{"compound": "Fe(SeO4)F", "space_group": "C2/c", "system": "at 600 K", "method": "r2SCAN+U", "cubic forces at classical thermal displacements percent of harmonic": 23, "four phonon percent of heat carrying phonons scattering": 30, "tunnelling percent of conductivity": 31}
{"compound": "TaRuBe", "space_group": "P-62m", "method": "r²SCAN", "mean Bader charge (Ta) [e]": 1.12, "mean Bader charge (Ru) [e]": -2.28, "mean Bader charge (Be) [e]": 1.15}
{"compound": "C12H20S6", "space_group": "I41/a", "method": "r2SCAN+rVV10", "formation energy [eV per atom]": -0.1}
{"compound": "ZnInF6", "space_group": "R-3", "method": "SevenNet-0 (machine-learned potential)", "volume [Å³ per atom]": 15}
{"compound": "ordered Mg0.5Hg0.5Te", "space_group": "I-42d", "system": "Te(Hg), in the growth that favours it most", "method": "r2SCAN+rVV10 with HSE06 band edges", "remark": "further charges may be stable", "formation energy with Fermi level at valence band top (charge +2) [eV]": 0.71, "formation energy with Fermi level at valence band top (charge +1) [eV]": 1.00, "formation energy with Fermi level at valence band top (charge 0) [eV]": 1.53, "formation energy with Fermi level at valence band top (charge -1) [eV]": 2.86, "formation energy with Fermi level at valence band top (charge -2) [eV]": 4.00}
{"compound": "Hf2Zr2TiO10", "space_group": "R3m", "method": "r²SCAN", "hole mass (harmonic mean over directions) [m_e]": 0.829}
{"compound": "CdTe (001)/MoAl5 interface", "method": "r²SCAN", "interface energy [J/m²]": 1.06}
{"compound": "Ce3YN4", "space_group": "Cmmm", "method": "r²SCAN", "magnetisation [T]": 0.18, "spin polarisation at Fermi level [%]": 72}
{"compound": "CuCl", "space_group": "Pa-3", "method": "r²SCAN", "formation energy [eV per atom]": -0.5, "measured": "CuCl (nantokite, F-43m): formation enthalpy -137.2 kJ/mol (298 K)"}
{"compound": "Nb3Ru", "space_group": "Fm-3m", "method": "r²SCAN", "volume [Å³ per atom]": 17}
{"compound": "HgInSBr", "space_group": "P3m1", "method": "r2SCAN+rVV10", "energy above hull [meV/atom]": 68, "cohesive energy [eV/atom]": 2.58, "density [g/cm³]": 6.32, "formation energy with spin-orbit coupling [eV/atom]": -0.591}
{"compound": "Sr2Cu2S3", "space_group": "C2/m", "system": "at 300 K", "method": "r²SCAN", "frequency below which heat is carried (50%) [cm-1]": 46, "frequency below which heat is carried (90%) [cm-1]": 100}
{"compound": "Ca5(BO3)3F", "space_group": "Cm", "system": "Be(B), site 4b at 0.42 0.3 0.05", "method": "r2SCAN with HSE06 band edges", "unpaired electrons (charge 0)": 1, "unpaired electrons (charge -1)": 0.00}
{"compound": "BaSr3Mo4O12", "space_group": "P4/nmm", "method": "r2SCAN+U", "electrons per atom (filled shells, Ba 5p)": 5.9, "band centre from the valence band top (filled shells, Ba 5p) [eV]": -12.66, "electrons per atom (filled shells, Mo 4d)": 3.8, "band centre from the valence band top (filled shells, Mo 4d) [eV]": -4.47, "electrons per atom (filled shells, O 2p)": 5.1, "band centre from the valence band top (filled shells, O 2p) [eV]": -4.47}
{"compound": "YIn2AlAs4", "space_group": "I4/mmm", "method": "r²SCAN", "calculated band gap [eV]": 0.0}
{"compound": "CuIn5", "space_group": "I4/mcm", "system": "(100) surface, 3.5 Å film", "method": "GGA-PBEsol", "remark": "doubtful", "density of states within about 0.2 eV of the Fermi level [states/eV per atom]": 0.439}
{"compound": "gamma-Ge3N4", "space_group": "Fd-3m", "system": "S(N)", "method": "HSE", "transition level above valence band (+1/-1) [eV]": 3.00, "transition level below conduction band (+1/-1) [eV]": 0.44}
{"compound": "Tb3Fe5O12", "space_group": "Ia-3d", "method": "LAK", "isotropic shear modulus [GPa]": 77.7, "isotropic Young's modulus [GPa]": 201, "isotropic Poisson's ratio": 0.292, "elastic constant C11 [GPa]": 265, "elastic constant C12 [GPa]": 109, "elastic constant C13 [GPa]": 109}
{"compound": "CI4", "space_group": "Fdd2", "method": "HSE06+D3", "volume [Å³ per atom]": 42}
{"compound": "geikielite (MgTiO3)", "space_group": "R-3", "system": "Lu(Mg), 1 in 8", "method": "SCAN+rVV10", "net spin moment of the cell [μB]": 1, "largest spin moment on one atom [μB]": 0.460}
{"compound": "α-LiAlSi2O6", "method": "HSE", "formation energy [eV per atom]": -2.9, "measured": "formation enthalpy -3055 kJ/mol (α-spodumene)"}
{"compound": "NiSn2", "space_group": "Pnma", "system": "(100) surface, 10.1 Å film", "method": "r2SCAN+rVV10", "surface energy [J/m²]": 1.1}
{"compound": "KNa2ZnF5", "space_group": "Immm", "method": "r²SCAN", "energy above hull [meV/atom]": 44, "cohesive energy [eV/atom]": 3.83, "density [g/cm³]": 3.30}
{"compound": "Sr2Pd2Sn3", "space_group": "C2/m", "method": "r²SCAN", "mean Bader charge (Sr) [e]": 1.34, "mean Bader charge (Pd) [e]": -0.95, "mean Bader charge (Sn) [e]": -0.26}
{"compound": "Hf3PtCu2Zn3", "space_group": "P-62m", "system": "(10-10) surface, 17.7 Å film", "method": "GAM", "remark": "doubtful: it includes the strain energy of another functional's geometry", "surface energy [J/m²]": 2.2}
{"compound": "PdSiSe3", "space_group": "C2/m", "method": "r2SCAN+rVV10", "remark": "without LO-TO splitting", "highest zone-center phonon frequency [cm⁻¹]": 463}
{"compound": "1L HfS2 on a Pt (100) electrode", "method": "r2SCAN+rVV10 with HSE06 band edges", "remark": "the sheet didn't stay whole; this method failed a lab check: a barrier's change between two contacts, against spectra", "electron barrier [eV]": 0.726, "hole barrier [eV]": 1.33}
{"compound": "Pd3Au2In2Sn", "space_group": "R3m", "system": "(11-20) surface, 4.4 Å film", "method": "GAM", "remark": "doubtful", "density of states within about 0.2 eV of the Fermi level [states/eV per atom]": 0.577}
{"compound": "MgRuSi4", "space_group": "I4/mcm", "method": "r²SCAN", "absorption of a small sphere in water (400 to 700 nm) [μm²/μm³]": 8.6, "absorption of a small sphere in water (700 to 1350 nm) [μm²/μm³]": 3.0}
{"compound": "NiTe2O5", "space_group": "Pnma", "method": "r2SCAN+U", "distance to the next valence band of its spin [eV]": 0.00}
{"compound": "Sr2Ga2SiO7", "space_group": "P21", "method": "r²SCAN", "remark": "signs depend on the cell's orientation", "piezoelectric strain coefficient (d34) [pC/N]": 0.9, "piezoelectric strain coefficient (d36) [pC/N]": 4.8}
{"compound": "MoO3", "space_group": "Pna21", "system": "(100) surface, terminated by O over a half-occupied layer of O and Mo", "method": "r²SCAN", "outer atoms move out from slab middle (O) [Å]": 0.14}